Calculated properties

crystal; symmetry; theory; result
MoWN2; P3m1, #156; vdW-DF-cx; "unit-cell volume 46.37 Å³; number of formula units Z 1; volume per atom 11.59 Å³"
NiRhAl2; Imm2; DFT-r2SCAN; "volume of the unit cell 104.9 Å³; number of formula units Z 2"
NaNCO; R3m, #160; PBE0; "unit cell volume (hexagonal axes, 12 atoms) 173.8 Å³; volume per atom 14.48 Å³"
BiPb11; Pmm2, #25; optB88-vdW; unit cell volume (Z = 1) 402.9 Å³
InAg3Zr4; P4/mmm, #123; BEEF-vdW; "volume of the unit cell 166.6 Å³; number of atoms in the cell 8"
AuMo2GeC; P3m1, #156; DFT-PBE; cell volume V (Z = 1) 73.25 Å³
RhV; Cmmm, #65; MACE-MPA-0 (machine-learned potential); conventional cell volume (Z = 4) 109.0 Å³
Ni5PdCo3Fe3; Pmm2, #25; EAM (force field); "cell volume 138.4 Å³; number of atoms in the cell 12; volume per atom 11.53 Å³"
Cs2VOF4·H2O; C2/c, #15; r²SCAN+U; "volume of the conventional unit cell (44 atoms) 694.3 Å³; volume per atom 15.78 Å³"
Ti2Fe3Sb2; R3m; DFT-PBEsol; "volume of the conventional unit cell (hexagonal axes) 304.9 Å³; number of formula units Z 3"
Ba2CuFeO3S; P4/nmm; MACE-MPA-0 (machine-learned potential); "cell volume V 270.7 Å³; number of formula units Z 2"
HgZn6S6Se; R3m, #160; DFT-r2SCAN; conventional cell volume (hexagonal axes, Z = 3) 875.0 Å³